DFT results

According to r²SCAN+rVV10, MgSrBaCl6 (space group P-31c, trigonal) has a V_zz(Ba) of 0.89 ×10²¹ V/m², an EFG asymmetry parameter η at the Ba site of 0.00, a Ba quadrupolar coupling magnitude of 5.10 MHz, a highest Ba NQR frequency of 2.55 MHz, a V_zz(Sr) of 3.10 ×10²¹ V/m² and an EFG asymmetry parameter η at the Sr site of 0.00. At the r²SCAN+rVV10 level, AgCuScSe3 (space group Cmcm) shows a V_zz(Ag) of 2.40 ×10²¹ V/m², an EFG asymmetry parameter η at the Ag site of 0.74, a V_zz(Cu) of 1.07 ×10²¹ V/m², an EFG asymmetry parameter η at the Cu site of 0.61, a Cu quadrupolar coupling magnitude of 5.72 MHz and a highest Cu NQR frequency of 3.03 MHz. According to r2SCAN meta-GGA, AcLiOBr2 (space group P4/nmm, tetragonal) has a V_zz(Li) of -0.085 ×10²¹ V/m², an EFG asymmetry parameter η at the Li site of 0.00, a Li quadrupolar coupling magnitude of 0.082 MHz, a highest Li NQR frequency of 0.041 MHz, a V_zz(Ac) of 21.9 ×10²¹ V/m² and an EFG asymmetry parameter η at the Ac site of 0.00. At the r2SCAN meta-GGA level, Zn4Ca (space group I4/mmm, tetragonal) shows a V_zz(Ca) of -0.94 ×10²¹ V/m², an EFG asymmetry parameter η at the Ca site of 0.00, a Ca quadrupolar coupling magnitude of 0.923 MHz, a highest Ca NQR frequency of 0.198 MHz, a V_zz(Zn) of 3.15 ×10²¹ V/m² and an EFG asymmetry parameter η at the Zn site of 0.43. At the r2SCAN meta-GGA level, Sn12Pd4Sr (space group Im-3, cubic) shows a V_zz(Sr) of 0.00 ×10²¹ V/m², a V_zz(Pd) of 1.03 ×10²¹ V/m², an EFG asymmetry parameter η at the Pd site of 0.00, a Pd quadrupolar coupling magnitude of 16.5 MHz, a highest Pd NQR frequency of 4.94 MHz and a V_zz(Sn) of 9.31 ×10²¹ V/m². According to r2SCAN meta-GGA, Al3Ga2Zn3 (space group Cmcm, orthorhombic) has a V_zz(Ga) of 3.00 ×10²¹ V/m², an EFG asymmetry parameter η at the Ga site of 0.07, a Ga quadrupolar coupling magnitude of 12.4 MHz and a highest Ga NQR frequency of 6.21 MHz. At the r²SCAN+rVV10 level, C6H6ClNO2S (space group Cc, monoclinic) shows a V_zz(N) of -8.59 ×10²¹ V/m², an EFG asymmetry parameter η at the N site of 0.48, a N quadrupolar coupling magnitude of 4.24 MHz, a highest N NQR frequency of 3.69 MHz, a V_zz(S) of 2.35 ×10²¹ V/m² and an EFG asymmetry parameter η at the S site of 0.05. According to r2SCAN meta-GGA, Cr2Ag2AsS6 (space group C2/m, monoclinic) has a V_zz(Ag) of -18.8 ×10²¹ V/m², an EFG asymmetry parameter η at the Ag site of 0.08, a V_zz(Cr) of 2.03 ×10²¹ V/m², an EFG asymmetry parameter η at the Cr site of 0.47, a Cr quadrupolar coupling magnitude of 7.37 MHz and a highest Cr NQR frequency of 3.82 MHz.